Computed values

When Co$_{2}$NiCu$_{3}$Sn$_{2}$ (#6) (under uniaxial strain of +1% in the [001] direction) is calculated with PBEsol+DMFT, the Sommerfeld parameter γ is 29.840 mJ/(mol K²).
We ran r²SCAN, harmonic, at constant volume on Pt$_{2}$InBi (#187) and found that its isochoric heat capacity at 298 K from r2SCAN harmonic lattice dynamics is 97.6 J/(mol K).
When CuIn2Ge2N5 (Cmc21) is calculated with PET-MAD, harmonic, on a structure that the potential relaxed and DFT didn't, the MLIP ratio of the top to the bottom of the first phonon gap (1 if gapless) is 1.07, the zero-point energy from a machine-learned potential is 71.5 meV/atom and the vibrational entropy at 298 K by a learned potential is 202 J/(mol K).
When NaAcPo2 (R-3m) is calculated with r²SCAN+rVV10, the phonon contribution to the entropy (T = 50 K) is 47.6 J/(mol K), the phonon contribution to the entropy (T = 100 K) is 101.6 J/(mol K), the phonon contribution to the entropy (T = 200 K) is 166.4 J/(mol K), the phonon contribution to the entropy (T = 298 K) is 205.6 J/(mol K), the phonon contribution to the entropy (T = 600 K) is 274.8 J/(mol K) and the phonon contribution to the entropy (T = 1000 K) is 325.6 J/(mol K).
When Mn$_{6}$SiGeC$_{2}$ (#121) is calculated with PBEsol+DMFT, the Sommerfeld parameter γ is 109.6 mJ/(mol K²).
When Co4Ga3Ge (R-3m) (on the lattice of Co4Ga3Sn) is calculated with PBEsol+DMFT, the Sommerfeld parameter γ is 53.424 mJ/(mol K²).
When CaMgAu$_{2}$ (#123) is calculated with DFT-r2SCAN, the energy above the convex hull is 29 meV/atom, the crystal binding energy relative to isolated atoms is 3.36 eV per atom, the electronic DOS g(E$_{F}$) is 0.41 per eV per atom, the unenhanced Sommerfeld coefficient γ is 3.88 mJ/(mol K²), the ρ is 9.27 g/cm^3 and the ΔH$_{f}$ (incl. SOC) is -0.708 eV per atom.
When MgAg$_{8}$Au$_{2}$ (#12) is calculated with DFT-r2SCAN, the energy above the convex hull is 52 meV/atom, the crystal binding energy relative to isolated atoms is 2.95 eV per atom, the electronic DOS g(E$_{F}$) is 0.26 per eV per atom, the unenhanced Sommerfeld coefficient γ is 6.8 mJ/(mol K²), the ρ is 11.14 g/cm^3 and the ΔH$_{f}$ (incl. SOC) is -0.082 eV per atom.